* orthorhombic LiNiSnO₄ (Imma): r2SCAN+U max. atomic moment 1.02 Bohr magnetons, magnetic polarization J 0.15 T, energy of the lowest non-ferromagnetic order relative to the ferromagnetic state 4 meV per magnetic atom
* monoclinic CuMgV₂O₇ (P2/c): r2SCAN+U max. atomic moment 0.66 Bohr magnetons, magnetic polarization J 0.00 T, energy of the lowest non-ferromagnetic order relative to the ferromagnetic state -7 meV per magnetic atom
* tetragonal TiIr₂O₆ (P4̄2₁m): r2SCAN (remark: the magnetic order is undecided) max. atomic moment 0.22 Bohr magnetons, magnetic polarization J 0.09 T, abs(P(EF)) 5 %, energy of the lowest non-ferromagnetic order relative to the ferromagnetic state -1 meV per magnetic atom
* orthorhombic Ni₂GaO₄ (Pmma): r2SCAN (remark: the magnetic order is undecided) max. atomic moment 1.61 Bohr magnetons, magnetic polarization J 0.06 T, energy of the lowest non-ferromagnetic order relative to the ferromagnetic state -7 meV per magnetic atom
* MgCoGa2 (P21/c): r2SCAN (remark: the magnetic order is undecided) max. atomic moment 0.18 Bohr magnetons, magnetic polarization J 0.00 T, abs(P(EF)) 0.00 %, energy of the lowest non-ferromagnetic order relative to the ferromagnetic state 0.0 meV per magnetic atom
* tetragonal Co₂Al₂S₅ (I4̄): r2SCAN+rVV10 max. atomic moment 2.36 Bohr magnetons, magnetic polarization J 0.00 T
* hexagonal Ta₂Fe₃Co (P6₃/mmc): r2SCAN max. atomic moment 2.48 Bohr magnetons, magnetic polarization J 1.19 T, abs(P(EF)) 3 %, energy of the lowest non-ferromagnetic order relative to the ferromagnetic state 9 meV per magnetic atom
* rhombohedral ZnMn₃O₇ (R3̄): r2SCAN (remark: the magnetic order is undecided) max. atomic moment 2.50 Bohr magnetons, magnetic polarization J 0.90 T, energy of the lowest non-ferromagnetic order relative to the ferromagnetic state 0.0 meV per magnetic atom
* NbVPt4 (Pmmm): r2SCAN+rVV10 max. atomic moment 1.20 Bohr magnetons, magnetic polarization J 0.00 T, abs(P(EF)) 0.00 %, energy of the lowest non-ferromagnetic order relative to the ferromagnetic state -77 meV per magnetic atom
* tetragonal Eu₃Dy₂Si₃ (P4/mbm): r2SCAN (remark: 4f moments left out; the magnetic order is undecided) max. atomic moment 6.86 Bohr magnetons, magnetic polarization J 0.83 T, abs(P(EF)) 36 %, energy of the lowest non-ferromagnetic order relative to the ferromagnetic state -9 meV per magnetic atom
* trigonal Cu₅FeAlRh₅O₁₃ (P3m1): r2SCAN+U (remark: the magnetic order is undecided) max. atomic moment 3.58 Bohr magnetons, magnetic polarization J 0.00 T
* orthorhombic TiIrGe (Ima2): r2SCAN (remark: the magnetic order is undecided) max. atomic moment 0.60 Bohr magnetons, magnetic polarization J 0.13 T, abs(P(EF)) 29 %, energy of the lowest non-ferromagnetic order relative to the ferromagnetic state 3 meV per magnetic atom